Q: What does DFT-r2SCAN give for bismuth indate (No. 161) (remark: without LO-TO splitting)?
A: The highest zone-center phonon is 619 cm-1.

Q: What does r2SCAN, with independent particles give for PbPd2O4 (No. 88)?
A: The film's extinction coefficient k at 193 nm is 1.38, the film's refractive index n at 193 nm is 1.76 and the thickness for an optical density of 3 at 193 nm is 78 nm.

Q: What does DFT-r2SCAN give for La2RhAuGa (No. 11)?
A: The resistivity times mean free path along worst axis is 26.8 ×10⁻¹⁶ Ω m².

Q: What does r2SCAN+rVV10 give for an amorphous solid of 50.0% As, 50.0% Se by atoms (remark: a learned potential made the glass; this method failed its lab check; its conductivities tend to be low)?
A: The Allen-Feldman thermal conductivity (600 K) is 0.151 W/(m K).